PBEsol+D3 run on Zn2SeTe [I-42d, No. 122] finished: cell volume = 387.0 Å³, number of formula units Z = 4, volume per atom = 24.19 Å³
r2SCAN meta-GGA run on Pd2LaLi4 [P42/mnm, No. 136] finished: cell volume (Z = 2) = 257.0 Å³